Computed values

When Mo on Bi's site in Bi2Mo3O12 in P21/c (site 4e at 0.09 0.13 0.42) is calculated with r2SCAN with HSE06 band edges (remark: further charges may be stable), the zero-phonon line (ZPL) for hole capture at q = +2 is 1.98 eV, the Franck-Condon shift dFC for capture of a hole by a center of charge +2 is 0.99 eV, the mean phonon energy of the q → q + 1 hole-capture transition with q = +2 is 65 meV, the classical activation energy for non-radiative capture of a hole by the defect with charge +2 is 0.25 eV, the free-to-bound emission peak (radiative hole capture, initial q = +2) is 0.99 eV and the luminescence band width at 300 K for capture of a hole by the defect with charge +2 is 0.65 eV. We ran r2SCAN shifted to the HSE06 gap on Rb₃AsO₃ in P2₁3 and found that its n(0) is 1.71, its electronic contribution to the dielectric constant is 2.94, its refractive index n (λ = 589 nm) is 1.75, its Abbe number (νd) is 26, its energy at which direct absorption first reaches 1 per micrometre is 4.53 eV and its computed E_onset − Eg is 0.00 eV. When amorphous Al60Si26K14 oxide is calculated with DFT-r2SCAN (remark: a learned potential made the glass), the static relative permittivity is 6.214. When Sr2NiN2 in I4/mmm is calculated with DFT-r2SCAN, the K0 is 77 GPa. When E-phase Al₁₈Cr₂Mg₃ is calculated with r2SCAN with spin–orbit coupling, the spin-only saturation magnetization μ₀M_s is 0.09 T. When ScAcO₃ in Imma is calculated with r2SCAN shifted to the HSE06 gap, the n(0) is 2.05, the electronic contribution to the dielectric constant is 4.19, the refractive index n (λ = 589 nm) is 2.08, the optical anisotropy Δn in the long-wavelength limit is 0.030, the birefringence Δn at 589 nm is 0.031 and the Abbe number (νd) is 44. We ran r2SCAN with spin–orbit coupling on electron carriers in In₃SiF₇ in Cm and found that its peak thermoelectric power factor per relaxation time at 300 K is 6.6 ×10¹⁰ W/(m K² s), its peak thermoelectric power factor per relaxation time at 600 K is 16 ×10¹⁰ W/(m K² s) and its peak thermoelectric power factor per relaxation time at 900 K is 28 ×10¹⁰ W/(m K² s). We ran r2SCAN+rVV10 with HSE06 band edges on a Se-site vacancy in Sn₂InBi₃Se₈ in C2/m (4i, frac. coords. 0.12 0 0.46, growth conditions minimizing the defect's E_form) (remark: further charges may be stable) and found that its formation energy in the +2 charge state with the Fermi level at the valence band maximum is 0.06 eV, its formation energy in the +1 charge state with the Fermi level at the valence band maximum is 0.70 eV and its formation energy in the 0 charge state with the Fermi level at the valence band maximum is 1.35 eV. When tetragonal TiAl (001) deposited on trigonal Ta₂C (011̄1) is calculated with r2SCAN+rVV10, the ideal work of separation (W_sep) is 4.26 J m-2, the shortest interfacial contact distance is 2.17 Å and the work function of the film minus that of the substrate is 0.117 eV. When AuAgY₂Se₄ in P6̄m2 is calculated with r2SCAN+rVV10, the effective hole mass parallel to the ab plane is 0.59 m_e and the effective hole mass along the crystallographic c axis is 0.60 m_e. When SnPt₁₅Mn₄ in P4/mmm is calculated with DFT-r2SCAN, the plasma frequency is 4.01 eV, the rms electron group velocity at EF is 3.69 ×10⁵ m/s, the ρ0λ product is 12.9 ×10⁻¹⁶ Ω m², the smallest principal plasma frequency is 3.21 eV, the maximum plasma frequency is 4.35 eV and the resistivity–mean free path product along the best axis is 11.2 ×10⁻¹⁶ Ω m². When VMg₃₀CaO₃₂ in P4/mmm is calculated with r2SCAN+U, the minimum Mg–O interatomic distance is 2.01 Å, the minimum V–O interatomic distance is 2.14 Å and the minimum Ca–O interatomic distance is 2.22 Å. When In₃IrRh₂Mg₃ in P6̄2m is calculated with DFT-r2SCAN, the In quadrupolar coupling constant CQ (absolute value) is 132 MHz and the highest In NQR frequency is 20.5 MHz. We ran r2SCAN+rVV10 on cubic CoGa (110) deposited on cubic K₂O (110), lattice match 3 (remark: this method failed a lab check: work of separation) and found that its ideal work of separation (W_sep) is 1.02 J m-2. When C₁₃H₁₅NO₂ in P1̄ is calculated with r2SCAN+rVV10, the average atomic basin volume of carbon from Bader analysis is 9.8 Å3, the average atomic basin volume of hydrogen from Bader analysis is 6.2 Å3, the average atomic basin volume of oxygen from Bader analysis is 14.0 Å3 and the average atomic basin volume of nitrogen from Bader analysis is 13.5 Å3. When Sr3ZrTi2O9 in P-3m1 is calculated with DFT-r2SCAN, the volume is 12.7 Å^3/atom. When tetragonal HfO₂ (100) contacted by tetragonal YSi₂ (001), lattice match 2 is calculated with r2SCAN+rVV10 with HSE06 band edges (remark: this method failed a lab check: a barrier's change between two metals on one substrate), the n-SBH is 1.82 eV and the p-SBH is 4.48 eV. When PuNaTeSe in R3m is calculated with r2SCAN+rVV10, the magnetization M is 1.25 Bohr magnetons per atom. When Rh₁₅MnCr₄ in P4/mmm is calculated with DFT-r2SCAN, the average partial charge on chromium by Bader partitioning is 1.04 e, the average partial charge on manganese by Bader partitioning is 0.93 e and the average partial charge on rhodium by Bader partitioning is -0.34 e. We ran r2SCAN+rVV10 shifted to the HSE06 gap on ZnCeRbSe₃ in Cmcm and found that its n(0) is 2.10, its electronic contribution to the dielectric constant is 4.43, its refractive index n (λ = 589 nm) is 2.17, its optical anisotropy Δn in the long-wavelength limit is 0.102, its birefringence Δn at 589 nm is 0.119 and its Abbe number (νd) is 24. When FeMnGe in P3̄m1 is calculated with DFT-r2SCAN, the K0 is 96 GPa. We ran DFT-r2SCAN on AlZn₂Ag₆ in C2/c and found that its Al quadrupolar coupling constant CQ (absolute value) is 0.768 MHz and its highest Al NQR frequency is 0.211 MHz. We ran r2SCAN+U on Cr₄Co₃LaO₁₂ in Im3̄ and found that its n(Cr 3d) per atom summed over filled states is 4.1, its chromium 3d band centre (filled states only, valence band top at zero) is -2.45 eV, its n(O 2p) per atom summed over filled states is 5.0 and its oxygen 2p band centre (filled states only, valence band top at zero) is -3.73 eV. When GaCo₈Ca₃SrKGe₇ in P4/nmm is calculated with r2SCAN+rVV10, the exfoliation energy normalised by in-plane area is 37.9 meV Å⁻² and the exfoliation energy excluding the vdW contribution is 29.3 meV Å⁻². We ran DFT-r2SCAN on sodium disulfate (Na₂S₂O₇) in P1̄ (at T = 300 K) and found that its phonon thermal conductivity is 1.0 W/(m·K), its κL (isotopically pure) is 1.0 W/(m·K), its lattice thermal conductivity of a polycrystal with 100 nm grains is 0.97 W/(m·K), its phonon thermal diffusivity is 0.46 mm²/s and its isochoric heat capacity per unit volume is 2.20 MJ/(m³ K). When V₂Li₇O₆F₃ in Cmcm is calculated with r2SCAN+U (remark: the magnetic order is undecided), the magnetization M is 0.11 Bohr magnetons per atom. When Pb₂Cd₂S₂SeTe in Amm2 is calculated with DFT-r2SCAN, the electron band mass is 0.40 m_e. We ran DFT (LDA) on Pt₂PdAs₂ in R3̄m (remark: doubtful: it includes the strain energy of another functional's geometry) and found that its formation energy is -0.31 eV atom⁻¹. We ran r2SCAN+rVV10 on bismuth telluride chloride (BiTeCl) in P6₃mc (at T = 600 K) and found that its lattice thermal conductivity (κl) along [100] is 1.6 W/(m·K), its κL along b is 1.6 W/(m·K) and its κL along c is 0.40 W/(m·K). We ran DFT-r2SCAN on CaNi2Si2 in I4/mmm and found that its ωp is 5.5 eV, its Fermi velocity vF (rms) is 0.57 ×10⁶ m/s, its spin-summed density of states at the Fermi energy is 0.54 per eV per atom, its λ is 0.34, its transport electron-phonon coupling constant is 0.37 and its phonon energy at which the cumulative transport electron-phonon coupling reaches half its total is 18 meV. When LaCuGa6 in P4/mmm is calculated with DFT-r2SCAN, the lightness in the CIE L*a*b* color space is 81, the CIELAB red-green coordinate a* is -1, the CIE 1976 b* coordinate is -2 and the chroma (C*ab) is 2. When a Zn₂Pt₂LaBa(101̄1) slab in P3̄m1 (Ba termination above Zn and, on the other side, Zn termination above Pt) is calculated with DFT-r2SCAN, the avg. surface energy γs is 0.94 J m-2 and the tensile surface stress averaged over both faces and all in-plane directions is 0.7 N/m.